Computed values

| Compound | Symmetry | Functional | Result |
|---|---|---|---|
| LuCoGe3 | No. 65 | r²SCAN | volume 17.3 Å³ per atom |
| (010) InGaS3 surface | No. 36 | band alignment in G0W0 (on r2SCAN's bands) | surface ionisation energy by G0W0 7.81 eV; surface electron affinity by G0W0 4.78 eV |